DFT results

| Formula | Symmetry | System | Functional | Result |
|---|---|---|---|---|
| trigonal ordered Sc₄.₅In₁.₅N | P3̄m1 | - | r²SCAN | one-dimensional rms displacement of Sc atoms at 0 K 0.046 Å; one-dimensional rms displacement of In atoms at 0 K 0.037 Å; one-dimensional rms displacement of N atoms at 0 K 0.056 Å |
| orthorhombic PuOsH₅ | Cmcm | - | r²SCAN | cell volume per atom 9.2 Å^3/atom |
| hexagonal W₃MoTe₆Se₂ | P6̄m2 | at a temperature of 600 K | r2SCAN+rVV10 | median vg (heat carriers, lowest-κ direction) 1.2 km/s; median τ of heat-carrying phonons along the direction of lowest κ 81 ps |
| Sr dissolved in Ni at 600 K | - | - | r²SCAN | ΔG_seg at grain boundaries -2.26 eV; grain boundary segregation energy for the lowest-energy site -2.46 eV; solute-induced volume change ΔV per solute atom 16.3 Å3 |